The Cl_S defect in gadolinium sulfofluoride (GdSF) [P4/nmm, tetragonal] (1 in 8) was studied in r²SCAN (remark: doubtful), where its net spin moment of the cell equals 55.81 μB and its largest spin moment on one atom equals 6.960 μB. Within AM05+U, the Ni_W defect in strontium tungsten oxide (SrWO4) [C2/c, monoclinic] (1 in 4) is found to have a net spin moment of the cell of 4.001 μB and a largest spin moment on one atom of 1.457 μB. The S_Br defect in KSrBrI2 [Cmcm, orthorhombic] (16.7% S) was studied in PBEsol, where its net spin moment of the cell equals 1 μB and its largest spin moment on one atom equals 0.698 μB. Al substituting for P (site 1 of 5) in BeP2 [C2/c] (1 in 16) was studied in AM05, where its net spin moment of the cell equals 0.073 μB and its largest spin moment on one atom equals 0.007 μB. Within N12, the neutral V_Sn defect in Tl2MnSnTe4 [I-42m, tetragonal] (32-atom cell) (remark: not the ground state) is found to have a net spin moment of the cell of 16 μB and a largest spin moment on one atom of 4.001 μB. Within MS1, the neutral V_Mg defect in FrLiMgTe2 [I-4m2, tetragonal] (25-atom cell) is found to have a net spin moment of the cell of 2 μB and a largest spin moment on one atom of 0.232 μB. Within HISS, the H_O defect (5-fold site) in lanthanum orthoferrite (LaFeO3) [Pnma, orthorhombic] (1 in 24) is found to have a net spin moment of the cell of 29 μB and a largest spin moment on one atom of 4.125 μB. The Pt_Ga defect (3-fold site) in iron trigallide (FeGa3) [P42/mnm, tetragonal] (8.33% Pt) was studied in PBEsol (remark: doubtful: the moment doesn't fit the electron count, so bands are partly filled on this k-mesh), where its net spin moment of the cell equals 2.628 μB and its largest spin moment on one atom equals 0.901 μB.